{"formula": "AgAuGa2O4", "sg": "R3m", "xc": "r2SCAN", "crystal density [g/cm3]": 8.79, "formation energy with respect to competing phases [meV/atom]": 4, "E_coh [eV atom⁻¹]": 4.29}
{"formula": "scandium platinum silicide Sc2Pt3Si2", "sg": "Pbam, #55", "xc": "r2SCAN", "crystal density [g/cm3]": 10.82, "formation energy with respect to competing phases [meV/atom]": -35, "E_coh [eV atom⁻¹]": 6.19, "electronic DOS g(E_F) [per eV per atom]": 0.17}
{"formula": "barium silver hydride Ba2AgH6", "sg": "Fm-3m, #225", "xc": "r2SCAN", "crystal density [g/cm3]": 4.85, "E_coh [eV atom⁻¹]": 2.61, "electronic DOS g(E_F) [per eV per atom]": 0.382}
{"formula": "Mn2(BO3)(CO3)", "sg": "P1, #1", "xc": "r2SCAN", "crystal density [g/cm3]": 3.92, "formation energy with respect to competing phases [meV/atom]": 22, "E_coh [eV atom⁻¹]": 5.74}
{"formula": "Mg3PoSe2", "sg": "Cmc2_1, #36", "xc": "r2SCAN+rVV10", "crystal density [g/cm3]": 4.19, "formation energy with respect to competing phases [meV/atom]": 26, "E_coh [eV atom⁻¹]": 3.42}
{"formula": "lithium mercury sulfide Li2HgS2", "sg": "I4/mmm, #139", "xc": "r2SCAN", "crystal density [g/cm3]": 3.49, "formation energy with respect to competing phases [meV/atom]": 25, "E_coh [eV atom⁻¹]": 2.88}
{"formula": "CsHgCoF6", "sg": "I-4m2", "xc": "r2SCAN+U", "crystal density [g/cm3]": 5.39, "formation energy with respect to competing phases [meV/atom]": 82}
{"formula": "barium calcium gadolinium telluride Ba2Ca3Gd2Te8", "sg": "P2, #3", "xc": "r2SCAN+rVV10", "crystal density [g/cm3]": 5.30, "E_coh [eV atom⁻¹]": 4.46}
{"formula": "intermetallic LuPt2In", "sg": "Imm2, #44", "xc": "r2SCAN", "crystal density [g/cm3]": 15.19, "formation energy with respect to competing phases [meV/atom]": 42, "E_coh [eV atom⁻¹]": 5.54, "electronic DOS g(E_F) [per eV per atom]": 0.41}
{"formula": "sodium scandium tungsten oxide NaScW2O8", "sg": "C2/c, #15", "xc": "r2SCAN", "crystal density [g/cm3]": 6.48, "formation energy with respect to competing phases [meV/atom]": 26, "E_coh [eV atom⁻¹]": 6.30, "observed": "NaScW2O8 (P2/c): density 6.34 g/cm³ (single crystal)"}
{"formula": "barium tin hydride Ba2SnH6", "sg": "R-3m, #166", "xc": "r2SCAN", "crystal density [g/cm3]": 4.31, "E_coh [eV atom⁻¹]": 2.51}
{"formula": "intermetallic LaCdIn", "sg": "P6_3/mmc, #194", "xc": "r2SCAN", "crystal density [g/cm3]": 7.24, "E_coh [eV atom⁻¹]": 3.04, "electronic DOS g(E_F) [per eV per atom]": 0.47}
{"formula": "sodium gold telluride NaAuTe", "sg": "P6_3/mmc, #194", "xc": "r2SCAN", "crystal density [g/cm3]": 7.22, "formation energy with respect to competing phases [meV/atom]": 13, "E_coh [eV atom⁻¹]": 2.87, "electronic DOS g(E_F) [per eV per atom]": 0.026}
{"formula": "AsPH4Cl2", "sg": "Cm, #8", "xc": "r2SCAN+D4", "crystal density [g/cm3]": 2.19, "formation energy with respect to competing phases [meV/atom]": 110}
{"formula": "intermetallic HfNiGa", "sg": "P-62m, #189", "xc": "r2SCAN", "crystal density [g/cm3]": 11.20, "formation energy with respect to competing phases [meV/atom]": -64, "E_coh [eV atom⁻¹]": 5.29, "electronic DOS g(E_F) [per eV per atom]": 0.25}
{"formula": "lead beryllium fluoride PbBeF6", "sg": "R-3, #148", "xc": "PBEsol", "crystal density [g/cm3]": 5.91}
{"formula": "lautite (CuAsS)", "sg": "Pnma, #62", "xc": "r2SCAN+rVV10", "crystal density [g/cm3]": 4.96, "formation energy with respect to competing phases [meV/atom]": -22, "E_coh [eV atom⁻¹]": 3.66, "observed": "CuAsS (lautite, Pna21): density 4.9 g/cm³"}
{"formula": "ClO", "sg": "P-1, #2", "xc": "r2SCAN+D4", "crystal density [g/cm3]": 2.04, "formation energy with respect to competing phases [meV/atom]": 172}
{"formula": "Li3PO2S2", "sg": "Pbca, #61", "xc": "r2SCAN+rVV10", "crystal density [g/cm3]": 2.25, "formation energy with respect to competing phases [meV/atom]": 14, "E_coh [eV atom⁻¹]": 4.37}
{"formula": "olivine-type Mg2SnS4", "xc": "r2SCAN", "crystal density [g/cm3]": 3.21, "formation energy with respect to competing phases [meV/atom]": 10, "E_coh [eV atom⁻¹]": 3.80, "observed": "density 3.237 g/cm³ (orthorhombic, single crystal, calculated from X-ray cell)"}
{"formula": "PtB", "sg": "I4/mmm", "xc": "PBE", "crystal density [g/cm3]": 12.30, "formation energy with respect to competing phases [meV/atom]": 4, "E_coh [eV atom⁻¹]": 6.08, "electronic DOS g(E_F) [per eV per atom]": 0.09, "observed": "PtB (hexagonal, P63/mmc): density 17.25 g/cm³ (theoretical density)"}
{"formula": "intermetallic NdIrPt2Be2", "sg": "P6/mmm, #191", "xc": "r2SCAN+rVV10", "crystal density [g/cm3]": 13.78, "formation energy with respect to competing phases [meV/atom]": -27, "electronic DOS g(E_F) [per eV per atom]": 0.34}
{"formula": "sodium lutetium mercury oxide NaLuHg2O4", "sg": "C2/c, #15", "xc": "r2SCAN", "crystal density [g/cm3]": 8.72, "formation energy with respect to competing phases [meV/atom]": -33, "E_coh [eV atom⁻¹]": 3.98}
{"formula": "CrVO4", "sg": "I41md", "xc": "PBE", "crystal density [g/cm3]": 4.67, "formation energy with respect to competing phases [meV/atom]": 57, "E_coh [eV atom⁻¹]": 5.81, "electronic DOS g(E_F) [per eV per atom]": 0.20}
{"formula": "TaNbO3Cl4", "sg": "P1, #1", "xc": "r2SCAN+D4", "crystal density [g/cm3]": 3.87, "formation energy with respect to competing phases [meV/atom]": 13}
{"formula": "magnesium beryllium nitride MgBe5N4", "sg": "P2_1/m, #11", "xc": "PBE", "crystal density [g/cm3]": 2.80, "E_coh [eV atom⁻¹]": 5.10}
{"formula": "potassium cadmium phosphide K4CdP2", "sg": "R-3m, #166", "xc": "r2SCAN+rVV10", "crystal density [g/cm3]": 2.22, "formation energy with respect to competing phases [meV/atom]": -46, "E_coh [eV atom⁻¹]": 2.19}
{"formula": "(AsCl4)(BCl4)", "sg": "P-42m, #111", "xc": "r2SCAN+D4", "crystal density [g/cm3]": 2.21, "formation energy with respect to competing phases [meV/atom]": 18}
{"formula": "NaCaAs", "sg": "P4/nmm", "xc": "PBE", "crystal density [g/cm3]": 2.50, "formation energy with respect to competing phases [meV/atom]": 104, "E_coh [eV atom⁻¹]": 2.75}
{"formula": "barium hydride BaH2", "sg": "P4_2/mnm, #136", "xc": "r2SCAN", "crystal density [g/cm3]": 3.06, "formation energy with respect to competing phases [meV/atom]": 180, "E_coh [eV atom⁻¹]": 2.69, "observed": "BaH2 (Pnma): density 4.21 g/cm³ (273 K, printed as specific gravity)"}
{"formula": "KBrO3", "sg": "R3m, #160", "xc": "r2SCAN", "crystal density [g/cm3]": 3.27, "formation energy with respect to competing phases [meV/atom]": 195, "observed": "density 3.3 g/cm³"}
{"formula": "tantalum niobium carbide TaNbC", "sg": "P3m1, #156", "xc": "rev-vdW-DF2", "crystal density [g/cm3]": 11.38, "formation energy with respect to competing phases [meV/atom]": 5, "electronic DOS g(E_F) [per eV per atom]": 0.24}